DFT results

formula, symmetry, theory, result
Sc2GaAl3N6, "P3m1, #156", PET-MAD-S 1.6 (machine-learned potential), cell volume 113.3 Å³; number of formula units Z 1; volume per atom 9.441 Å³
AgAuCl4, C2/c, PET-MAD-S 1.6+D3(BJ) (machine-learned potential), cell volume 579.5 Å³; number of atoms in the cell 24
NbPtZn, "Cmcm, #63", DFT (PBEsol), cell volume (12 atoms) 189.6 Å³
Cu4La3SbO4S2Se2, "I4mm, #107", SevenNet-l3i5+D3(BJ) (machine-learned potential), cell volume 532.2 Å³; number of formula units Z 2
antiperovskite Sc3BIn, -, DFT-LDA, cell volume (5 atoms) 96.11 Å³
Lu6MgSnO12, "R-3, #148", HSE06 hybrid DFT, cell volume (hexagonal axes) 3240 Å³; number of formula units Z 12; volume per atom 13.50 Å³
Sr6SnO8, "Fm-3m, #225", rigid-ion Morse (force field), cell volume 1053 Å³; number of atoms in the cell 60; volume per atom 17.55 Å³
BeCu2F4, "I-42m, #121", SCAN, cell volume 153.5 Å³; number of formula units Z 2
InBr3, "R-3c, #167", r2SCAN meta-GGA, "cell volume (hexagonal axes, Z = 6) 714.3 Å³"
AuCd, "P-6m2, #187", revPBE, cell volume (2 atoms) 40.03 Å³; volume per atom 20.02 Å³
Cu3In, Pmmn, DFT (PBEsol), cell volume (Z = 2) 108.8 Å³; volume per atom 13.60 Å³
BaCu2GeS4, P3121, HSEsol, cell volume 506.4 Å³; number of formula units Z 3